DFT results

triclinic K₁₅N₁₆O₁₆ClF₃₂ (P1, triclinic) | r²SCANh | unit-cell volume 1270 Å³ | number of formula units Z 1 | volume per atom 15.87 Å³
monoclinic Ag₅Tl₃Te₄ (Pm, monoclinic) | PBE | unit-cell volume (12 atoms) 355.7 Å³